With DFT (r2SCAN), we obtain for Pt$_3$MgLa$_2$Si$_4$ in P$\bar{4}$m2 (remark: metallic, and in good metals electrons carry most of the heat) a B/G ratio of 2.02, a longitudinal sound velocity of 4.94 km/s, a speed of sound (transverse waves) of 2.70 km/s, an average acoustic velocity of 3.01 km/s, a Debye temperature of 336 K and an amorphous limit of the lattice thermal conductivity of 0.81 W/m-K.

With DFT (LDA), we obtain for PtCo$_3$N in Pm$\bar{3}$m (+2% biaxial strain parallel to (001)) a net magnetization of 1.03 μB per atom.

With HSE06 with spin–orbit coupling, we obtain for In$_x$Al$_{1-x}$P (x = 0.125)/GaAs$_{1-x}$P$_x$ (x = 0.375), pseudomorphic on Al$_{0.5625}$Ga$_{0.4375}$P(001) a conduction-band edge of the second layer above that of the first layer of 0.529 eV, a valence-band edge of the first layer above that of the second layer of -0.899 eV, a theoretical E$_g$(first layer) of 2.121 eV and a theoretical E$_g$(second layer) of 1.750 eV.

Calculations on chalcopyrite silver selenogallate with DD-r2SCANH with spin-orbit coupling yield a theoretical band gap of 1.52 eV. Measurements on AgGaSe2 (I-42d) find a band gap of 1.8 eV.